- Mn2RuPt9 [P4/mmm]: r2SCAN Mn magnetic moment 4.13 μ_B, Ru magnetic moment 2.20 μ_B
- Fe4Co2PtNi3 [Amm2, No. 38]: PBEsol+DMFT largest lasting magnetic moment of any d shell in the paramagnetic regime 2.431 μ_B, largest instantaneous d-shell magnetic moment 2.710 μ_B
- RbMnVO4 [P63]: r2SCAN+U E_above_hull 0.0 meV atom⁻¹, ρ 3.42 g/cm^3
- Nb2MoGa2 [P4/mbm]: PBEsol (remark: without LO-TO splitting) highest Γ-point phonon frequency 328 1/cm
- ZnCdOS [Cc, No. 9]: HSE06 volume per atom 17.7 Å3/atom
- NbFeRh2 [P4/mmm, No. 123]: r2SCAN Nb magnetic moment -0.39 μ_B, Fe magnetic moment 2.92 μ_B, Rh magnetic moment 0.20 μ_B
- Ba4Ta2O9 [P63/m], interstitial N: r2SCAN (remark: with one O atom pushed out of its site) binding energy (BE) of one additional N atom -3.12 eV, ΔV on adding one N atom 4.6 Å³
- LaIn3S6 [P21/m, No. 11]: r2SCAN electron effective mass for density of states calculations 0.24 m₀, CB effective density of states at room temperature 3e+18 per cm³, energy separation to the next conduction band 0.32 eV, hole effective mass 1.4 m₀, density-of-states mass md* for holes 3.2 m₀, VB effective density of states at room temperature 1.4e+20 per cm³
- lutetium tantalate [P21/c, No. 14]: r2SCAN E_above_hull 20 meV atom⁻¹, crystal binding energy relative to isolated atoms 7.45 eV atom⁻¹, ρ 9.60 g/cm^3, DFT+SOC formation energy -3.500 eV atom⁻¹ [measured: LuTaO4 (phase not stated): density 9.75 g/cm³]
- Y2CoGa3 [Cm]: PBEsol volume per atom 18.5 Å3/atom
- LiBeP [P4/nmm], Yb on Li's site: r2SCAN with HSE06 band edges (2+/+) CTL above the VBM 0.07 eV, (2+/+) CTL below the CBM 1.70 eV, (+/0) CTL above the VBM 1.75 eV, (+/0) CTL below the CBM 0.02 eV
- CaBiTiO5 [P21/c, No. 14]: r2SCAN number of electrons in occupied 2p states per O atom 5.0, EF-referenced center of mass of the occupied O 2p partial DOS -2.85 eV
- Y6C2AsSe3 [C2/m, No. 12]: r2SCAN plasma energy 2.98 eV, root mean square (RMS) electron velocity on the Fermi surface 6.45 ×10⁵ m/s, ρλ 36.6 ×10⁻¹⁶ Ω m², plasma frequency along the direction where it is lowest 2.48 eV, highest plasma frequency ωp in any direction 3.37 eV, product of resistivity and electron mean free path along the most favourable axis 29.3 ×10⁻¹⁶ Ω m²
- lead(IV) sulfide [P-3m1, No. 164]: r2SCAN+rVV10 bulk modulus 34 GPa
- Na2CrPa2Se6 [P-1, No. 2]: r2SCAN+rVV10 E_above_hull 70 meV atom⁻¹, crystal binding energy relative to isolated atoms 4.64 eV atom⁻¹, ρ 5.77 g/cm^3, DFT+SOC formation energy -1.370 eV atom⁻¹
- orthorhombic silicon disulfide: r2SCAN+rVV10 and r2SCAN electron Fröhlich parameter αe 0.697, binding energy of the electron polaron 48 meV, m*_pol (electron) 1.0 m₀, hole Fröhlich parameter αh 0.915, hole polaron binding energy 62 meV, m_pol (holes) 2.0 m₀
- AgAsSe2 [P4mm, No. 99]: r2SCAN Q_LSP (−ε′/ε″) at 633 nm 0.76, solar-weighted absorptance of an optically thick sample 41 %, width of the energy range where the principal components of Re ε differ in sign 0.99 eV, mean imaginary dielectric constant ε₂ due to interband transitions at wavelengths of 800 to 2500 nm 53
- Li3MnV(PO4)2F2 [P-1, No. 2]: r2SCAN+U E_above_hull 36 meV atom⁻¹, ρ 3.26 g/cm^3
- Mg2HfIr3 [Cmmm]: r2SCAN real part of the dielectric constant at a wavelength of 633 nm -5.1, dielectric loss factor ε″ at 633 nm wavelength 19
- SrHfF6 [P21/c, No. 14], p-type transport: r2SCAN+SOC (remark: The holes are so heavy that they may hop rather than move in bands, which the calculation assumes) Seebeck coefficient at 900 K and a carrier concentration of 1e+18 cm⁻³ 928 uV/K, Seebeck coefficient at 900 K and a carrier concentration of 1e+19 cm⁻³ 730 uV/K, Seebeck coefficient at 900 K and a carrier concentration of 1e+20 cm⁻³ 532 uV/K, Seebeck coefficient at 900 K and a carrier concentration of 1e+21 cm⁻³ 333 uV/K
- Nd4V5Si4O22 [P-1]: r2SCAN+U shear modulus μ 82 GPa, Young's modulus 211 GPa
- (001)-oriented AgHgBr3 surface [C2/m, No. 12]: r2SCAN+D4 (remark: perhaps lowered by a distortion) E_surf 0.15 J m⁻²
- Y2Rh3Ir [R-3m, No. 166]: r2SCAN mean imaginary dielectric constant ε₂ due to interband transitions at wavelengths of 800 to 2500 nm 61
- lapieite (CuNiSbS3), antisite Sb on the Ni sublattice (Sb_Ni), in the growth that favours it most: r2SCAN with HSE06 band edges (remark: further charges may be stable) formation energy ΔEf with the Fermi level at the center of the bandgap 1.09 eV